| formula | symmetry | system | method | remark | WF [eV] |
|---|---|---|---|---|---|
| TaW | P4/nmm, tetragonal | (1 0 0) facet, TaW termination above TaW | DFT-r2SCAN | - | 4.04 |
| CuGaGe | F-43m, cubic | (1 1 0) facet, film thickness 8.2 Å | DFT-PBEsol | - | 4.54 |
| Nd<sub>10</sub>Au<sub>3</sub>As<sub>8</sub>O<sub>10</sub> | I4/m, tetragonal | (1 0 1) facet, Nd termination above O, As, O, Nd and Au | DFT-r2SCAN | - | 3.53 |
| Sc<sub>2</sub>Ni<sub>2</sub>Sn | Cmmm, orthorhombic | (1 3 1) facet, spin polarisation off | DFT-r2SCAN | - | 3.91 |
| Ti<sub>2</sub>VW | F-43m, cubic | (1 1 0) facet | DFT-r2SCAN | - | 4.21 |
| Mg3Pt | P63/mmc | (0001) surface, ending in Mg over MgPt | DFT-r2SCAN | - | 3.36 |
| FeSi-type OsSi | P2<sub>1</sub>3, cubic | (1 1 0) facet | DFT-r2SCAN | - | 5.34 |
| La<sub>4</sub>As<sub>3</sub> | I-43d, cubic | (2 1 1) facet, La termination above La and As | r²SCAN+rVV10 | - | 2.49 |
| ordered Cd<sub>0.5</sub>Zn<sub>0.5</sub>O | Cmc2<sub>1</sub>, orthorhombic | (0 1 0) facet, film thickness 19.0 Å | DFT-PBEsol | - | 5.50 |
| Ba<sub>2</sub>CaGe<sub>2</sub>N<sub>2</sub> | P2<sub>1</sub>/m, monoclinic | (1 0 1) facet | DFT-r2SCAN | - | 2.14 |
| NaMnC | P4/nmm, tetragonal | (0 0 1) facet | DFT-r2SCAN | - | 2.61 |
| CaPtAs | I4<sub>1</sub>md, tetragonal | (0 0 1) facet, Ca termination above As, Pt, Ca, As, Pt, Ca, As and Pt | DFT-r2SCAN | - | 2.24 |
| Zr4Ru | I4/m | (120) surface | DFT-r2SCAN | - | 3.59 |
| Ba<sub>2</sub>CoRhGa<sub>6</sub> | R-3m, rhombohedral | (01-12) facet, Ba termination above 2 Ga | DFT-r2SCAN | - | 2.56 |
| Ti<sub>3</sub>Ir<sub>2</sub>NiIn<sub>2</sub>Al | Amm2, orthorhombic | (0 1 0) facet, film thickness 19.0 Å | r²SCAN+rVV10 | - | 4.47 |
| Ti3VC3 | Cmcm | (001) surface, 8.6 Å film | DFT-PBEsol | - | 4.13 |
| TiRuSi | Ima2, orthorhombic | (0 1 1) facet, Si termination above Ti<sub>2</sub>Ru<sub>2</sub> | DFT-r2SCAN | - | 4.28 |
| Pt<sub>8</sub>In | I4/mmm, tetragonal | (0 0 1) facet, film thickness 3.9 Å | DFT-HSE06 | - | 5.52 |
| Bi<sub>2</sub>Sb<sub>2</sub>Te<sub>3</sub> | R-3m, rhombohedral | (11-20) facet, film thickness 4.4 Å | PBEsol+D3(BJ) | doubtful | 4.29 |
| Ti<sub>2</sub>AsH | Cmcm, orthorhombic | (1 3 0) facet | DFT-r2SCAN | - | 3.89 |
| LaMg<sub>3</sub>Rh | P2<sub>1</sub>/m, monoclinic | (0 1 0) facet, LaMgRh termination above 2 Mg | DFT-r2SCAN | - | 2.91 |
| Ni<sub>7</sub>PdSi<sub>8</sub> | P-1, triclinic | (0 0 1) facet, Ni<sub>3</sub>PdSi<sub>4</sub> termination above Ni<sub>4</sub>Si<sub>4</sub> | DFT-r2SCAN | - | 4.79 |
| ScZr<sub>2</sub>Ni<sub>2</sub> | C2/m, monoclinic | (2 0 -1) facet, spin polarisation off | DFT-r2SCAN | - | 3.03 |
| Ba3Sb4O | P21/c | (011) surface, ending in Sb over Sb and Sb | r²SCAN+rVV10 | - | 3.43 |
| Zr<sub>8</sub>Au | I4/mmm, tetragonal | (1 0 0) facet, film thickness 9.6 Å | HISS | - | 3.44 |
| Ti2Ge3Si | Pmma | (102) surface | DFT-r2SCAN | - | 4.81 |
| Fe6Ge5 | C2/m | (021) surface | DFT-r2SCAN | - | 4.70 |
| YIrGe | Pnma | (010) surface, 4.3 Å film | rev-vdW-DF2 | - | 3.35 |
| ScPtSn | P63mc | (11-20) surface, 9.0 Å film | MGGAC | - | 4.51 |
| L10 PtHg | - | (1 0 1) facet | DFT-r2SCAN | - | 4.91 |
| FeSi | P21/c | (10-2) surface | DFT-r2SCAN | - | 4.89 |
| Ba<sub>3</sub>Ga<sub>3</sub>Si | Imm2, orthorhombic | (0 0 1) facet, Ba termination above Ga | DFT-r2SCAN | - | 1.96 |